Computed values

r2SCAN+rVV10 gives K3In2Bi2 in Immm an E_f of -0.4 eV/atom.
DFT-r2SCAN predicts that ZrAlSe in No. 129 (remark: without LO-TO splitting) has a top zone-centre optical mode of 382 cm⁻¹.
r2SCAN+rVV10 predicts that ordered Cd0.25Zn0.75Se in No. 38 (T = 300 K) has a median free path ℓ of the phonons that carry heat of 74 nm, a median phonon group velocity (heat-carrying modes) of 2.0 km s⁻¹ and a median τ of heat-carrying phonons of 37 ps.
OFR2 gives ScAlB4 in Pmmm an atomic volume of 9 A^3/atom.
DFT-r2SCAN predicts that V4GaPN2 in No. 187 has a 3p orbital population per P atom (occupied states) of 3.5, a normalized first moment of the occupied P 3p projected density of states about EF of -4.73 eV, a 2p orbital population per N atom (occupied states) of 4.1 and a normalized first moment of the occupied N 2p projected density of states about EF of -6.48 eV.
r2SCAN with HSE06 band edges predicts that a substitutional carbon impurity at the phosphorus site (CP) in Ca4GeP4 in No. 137 (remark: further charges may be stable) has an E(+2/0) - E_VBM of 0.17 eV, an E_CBM - E(+2/0) of 0.64 eV, an E(0/−1) - E_VBM of 0.65 eV and an E_CBM - E(0/−1) of 0.16 eV.
r2SCAN with HSE06 band edges predicts that a vacancy on the lanthanum sublattice (VLa) in La2OSeF2 in No. 166 (Wyckoff 6c, x = 0, y = 0, z = 0.13, in the chemical potential limit that most favors the defect) has a defect formation energy with EF halfway between the VBM and CBM of 2.10 eV.
DFT-r2SCAN predicts that tetragonal Heusler Rh2FeSb has a Rh–Fe nearest-neighbor distance of 2.72 angstrom and a Rh–Sb nearest-neighbor distance of 2.72 angstrom.
r2SCAN with HSE06 band edges gives a substitutional lanthanum impurity at the neodymium site (LaNd) in neodymium iodate in No. 14 (equilibrated with the crystal's decomposition phases) (remark: further charges may be stable) a defect formation energy with EF halfway between the VBM and CBM of -0.01 eV.
DFT-r2SCAN predicts that Pb4MgTiNb2O12 in No. 25 has an energy separation between the two highest valence bands of 0.25 eV.
DFT-r2SCAN predicts that Sr3Hf2O7 in Ccce has an atomic volume of 15 A^3/atom.
DFT-HSE06 predicts that CaCuN in P4/mmm has a computed band gap of 0.5 eV.